DFT results

crystal	space group	theory	result
Rh2SiSb	P21/m	r2SCAN	intraband plasma frequency 3.79 eV; RMS Fermi velocity 7.24 ×10⁵ m/s; ρλ 25.4 ×10⁻¹⁶ Ω m²; minimum plasma frequency 2.51 eV; highest plasma frequency ωp in any direction 5.05 eV; product of resistivity and electron mean free path along the most favourable axis 14.7 ×10⁻¹⁶ Ω m²
LaYIn2	Fm-3m	r2SCAN	intraband plasma frequency 3.65 eV; RMS Fermi velocity 5.60 ×10⁵ m/s; ρλ 23.7 ×10⁻¹⁶ Ω m²
Ba3Pt2Bi7	P2/m	r²SCAN+rVV10	intraband plasma frequency 3.09 eV; RMS Fermi velocity 4.88 ×10⁵ m/s; ρλ 26.6 ×10⁻¹⁶ Ω m²; minimum plasma frequency 2.48 eV; highest plasma frequency ωp in any direction 3.36 eV; product of resistivity and electron mean free path along the most favourable axis 22.8 ×10⁻¹⁶ Ω m²
Sc3Ir4P4	Immm	r2SCAN	intraband plasma frequency 3.36 eV; RMS Fermi velocity 4.49 ×10⁵ m/s; ρλ 21.1 ×10⁻¹⁶ Ω m²; minimum plasma frequency 2.10 eV; highest plasma frequency ωp in any direction 3.92 eV; product of resistivity and electron mean free path along the most favourable axis 16.4 ×10⁻¹⁶ Ω m²
BaYPdS3	Cmcm	r2SCAN	intraband plasma frequency 1.87 eV; RMS Fermi velocity 2.35 ×10⁵ m/s; ρλ 34.6 ×10⁻¹⁶ Ω m²; minimum plasma frequency 1.14 eV; highest plasma frequency ωp in any direction 2.74 eV; product of resistivity and electron mean free path along the most favourable axis 17.2 ×10⁻¹⁶ Ω m²
Zr6IrPd5	Immm	r2SCAN	intraband plasma frequency 4.03 eV; RMS Fermi velocity 3.49 ×10⁵ m/s; ρλ 11.5 ×10⁻¹⁶ Ω m²; minimum plasma frequency 3.27 eV; highest plasma frequency ωp in any direction 4.60 eV; product of resistivity and electron mean free path along the most favourable axis 8.71 ×10⁻¹⁶ Ω m²
Ti6Si2P	P-62m	r2SCAN	intraband plasma frequency 2.37 eV; RMS Fermi velocity 3.21 ×10⁵ m/s; ρλ 28.9 ×10⁻¹⁶ Ω m²; minimum plasma frequency 1.68 eV; highest plasma frequency ωp in any direction 3.35 eV; product of resistivity and electron mean free path along the most favourable axis 14.5 ×10⁻¹⁶ Ω m²
La2RhPt3Ga4	P-4m2	r2SCAN	intraband plasma frequency 4.01 eV; RMS Fermi velocity 4.43 ×10⁵ m/s; ρλ 14.5 ×10⁻¹⁶ Ω m²; minimum plasma frequency 2.72 eV; highest plasma frequency ωp in any direction 4.52 eV; product of resistivity and electron mean free path along the most favourable axis 11.5 ×10⁻¹⁶ Ω m²
MnAuSe2	Ibam	r²SCAN+rVV10	intraband plasma frequency 0.81 eV; RMS Fermi velocity 2.84 ×10⁵ m/s; ρλ 229 ×10⁻¹⁶ Ω m²; minimum plasma frequency 0.48 eV; highest plasma frequency ωp in any direction 1.22 eV; product of resistivity and electron mean free path along the most favourable axis 114 ×10⁻¹⁶ Ω m²
VRhIr4	Cmmm	r2SCAN	intraband plasma frequency 5.72 eV; RMS Fermi velocity 5.23 ×10⁵ m/s; ρλ 8.72 ×10⁻¹⁶ Ω m²; minimum plasma frequency 4.48 eV; highest plasma frequency ωp in any direction 6.63 eV; product of resistivity and electron mean free path along the most favourable axis 6.70 ×10⁻¹⁶ Ω m²
Sr2Sc2Ge2O	I4/mmm	r2SCAN	intraband plasma frequency 0.77 eV; RMS Fermi velocity 3.85 ×10⁵ m/s; ρλ 398 ×10⁻¹⁶ Ω m²; minimum plasma frequency 0.19 eV; highest plasma frequency ωp in any direction 0.93 eV; product of resistivity and electron mean free path along the most favourable axis 278 ×10⁻¹⁶ Ω m²
MnAu3Zn4	C2/m	r2SCAN	intraband plasma frequency 4.80 eV; RMS Fermi velocity 6.96 ×10⁵ m/s; ρλ 15.9 ×10⁻¹⁶ Ω m²; minimum plasma frequency 4.42 eV; highest plasma frequency ωp in any direction 5.05 eV; product of resistivity and electron mean free path along the most favourable axis 14.1 ×10⁻¹⁶ Ω m²
La2Zn15In2	R-3m	r2SCAN	intraband plasma frequency 4.11 eV; RMS Fermi velocity 7.35 ×10⁵ m/s; ρλ 22.4 ×10⁻¹⁶ Ω m²; minimum plasma frequency 3.87 eV; highest plasma frequency ωp in any direction 4.57 eV; product of resistivity and electron mean free path along the most favourable axis 19.2 ×10⁻¹⁶ Ω m²
K4Y3MnTe8	R-3m	r²SCAN+rVV10	intraband plasma frequency 0.76 eV; RMS Fermi velocity 1.91 ×10⁵ m/s; ρλ 176 ×10⁻¹⁶ Ω m²; minimum plasma frequency 0.27 eV; highest plasma frequency ωp in any direction 0.91 eV; product of resistivity and electron mean free path along the most favourable axis 124 ×10⁻¹⁶ Ω m²
Sc2TiPt9	P4/mmm	r2SCAN	intraband plasma frequency 3.88 eV; RMS Fermi velocity 4.02 ×10⁵ m/s; ρλ 15.2 ×10⁻¹⁶ Ω m²; minimum plasma frequency 3.70 eV; highest plasma frequency ωp in any direction 3.97 eV; product of resistivity and electron mean free path along the most favourable axis 14.6 ×10⁻¹⁶ Ω m²
YScB4	Immm	r2SCAN	intraband plasma frequency 5.11 eV; RMS Fermi velocity 6.20 ×10⁵ m/s; ρλ 11.9 ×10⁻¹⁶ Ω m²; minimum plasma frequency 4.80 eV; highest plasma frequency ωp in any direction 5.29 eV; product of resistivity and electron mean free path along the most favourable axis 11.0 ×10⁻¹⁶ Ω m²
SrRu2C2	Fddd	r2SCAN	intraband plasma frequency 2.60 eV; RMS Fermi velocity 4.58 ×10⁵ m/s; ρλ 34.6 ×10⁻¹⁶ Ω m²; minimum plasma frequency 1.98 eV; highest plasma frequency ωp in any direction 3.18 eV; product of resistivity and electron mean free path along the most favourable axis 23.3 ×10⁻¹⁶ Ω m²
GaCr5Se8	F-43m	r2SCAN	intraband plasma frequency 0.54 eV; RMS Fermi velocity 2.14 ×10⁵ m/s; ρλ 563 ×10⁻¹⁶ Ω m²; transport spin polarization -76 %
Ca2Pd2Zn15	R-3m	r2SCAN	intraband plasma frequency 4.36 eV; RMS Fermi velocity 6.73 ×10⁵ m/s; ρλ 18.7 ×10⁻¹⁶ Ω m²; minimum plasma frequency 3.93 eV; highest plasma frequency ωp in any direction 5.10 eV; product of resistivity and electron mean free path along the most favourable axis 14.4 ×10⁻¹⁶ Ω m²
Sc3Pd2Ag	P4/mmm	r2SCAN	intraband plasma frequency 5.76 eV; RMS Fermi velocity 6.01 ×10⁵ m/s; ρλ 9.18 ×10⁻¹⁶ Ω m²; minimum plasma frequency 4.90 eV; highest plasma frequency ωp in any direction 6.14 eV; product of resistivity and electron mean free path along the most favourable axis 8.29 ×10⁻¹⁶ Ω m²
Co3Ni3Cu	P63/m	r2SCAN	intraband plasma frequency 6.08 eV; RMS Fermi velocity 4.13 ×10⁵ m/s; ρλ 9.20 ×10⁻¹⁶ Ω m²; minimum plasma frequency 5.99 eV; highest plasma frequency ωp in any direction 6.27 eV; product of resistivity and electron mean free path along the most favourable axis 7.25 ×10⁻¹⁶ Ω m²
La6RuSe5	C2/m	r²SCAN+rVV10	intraband plasma frequency 1.67 eV; RMS Fermi velocity 1.96 ×10⁵ m/s; ρλ 37.0 ×10⁻¹⁶ Ω m²; minimum plasma frequency 1.50 eV; highest plasma frequency ωp in any direction 1.78 eV; product of resistivity and electron mean free path along the most favourable axis 33.2 ×10⁻¹⁶ Ω m²
Y2CuZn4Al3	P-4m2	r2SCAN	intraband plasma frequency 5.18 eV; RMS Fermi velocity 7.52 ×10⁵ m/s; ρλ 14.4 ×10⁻¹⁶ Ω m²; minimum plasma frequency 4.94 eV; highest plasma frequency ωp in any direction 5.30 eV; product of resistivity and electron mean free path along the most favourable axis 13.5 ×10⁻¹⁶ Ω m²
NiCu2Zn2	Cmmm	r2SCAN	intraband plasma frequency 7.35 eV; RMS Fermi velocity 10.1 ×10⁵ m/s; ρλ 9.55 ×10⁻¹⁶ Ω m²; minimum plasma frequency 6.83 eV; highest plasma frequency ωp in any direction 8.15 eV; product of resistivity and electron mean free path along the most favourable axis 8.38 ×10⁻¹⁶ Ω m²